| Formula | Space group | Theory | Calculated least direct gap [eV] | Calculated band gap with spin-orbit coupling [eV] |
|---|---|---|---|---|
| monoclinic In2Cs8O7 | P21/c, no. 14 | HSE | 3.47 | 3.39 |